First-principles data

Compound; Symmetry; System; Functional; Maximum first-shell C–neighbour separation r_max [Å]; εzz (z normal to the (001) plane) [%]
C6H2Cl2O4; P21/c; biaxially strained by +1% in the (001) plane; HSE06+D3; 1.504; -1.504